Co2Y3Si3 in Cmcm, No. 63; r2SCAN; net magnetisation 0.00 μB per formula unit
Cs2NaTbCl6 in Fm-3m; PBEsol (remark: other calculations of this phase find no net moment); total spin moment 6.0 μB/formula unit
CoZn in P4/mmm; r2SCAN; net magnetisation per formula unit 1.39 μB
GaZnIO6 in P312, No. 149; r2SCAN+rVV10; net moment per formula unit 0.00 μB
CoY2BaO5 in Immm, No. 71; PBEsol (remark: other calculations of this phase find no net moment); net moment 2.25 μB/formula unit
Ge2As2Te2Se3 in P-3m1; vdW-DF-cx; magnetic moment 0.00 μB/formula unit
Ga2Zn6Ni5 in I-43m, No. 217; r2SCAN; total magnetic moment 0.00 μB/formula unit
NiAs-type MnSb in P63/mmc; r2SCAN; total spin moment 3.7 μB/formula unit